Computed values

When Cu2HfTeSeS (C2/m) is calculated with r2SCAN, the energy above the ground-state hull is 70 meV/atom, the cohesive energy is 4.46 eV atom⁻¹, the ρ is 6.58 g/cm^3 and the DFT+SOC formation energy is -0.802 eV atom⁻¹. We ran r2SCAN+U on AcGaNpO6 (P312) and found that its energy above the ground-state hull is 24 meV/atom and its ρ is 7.76 g/cm^3.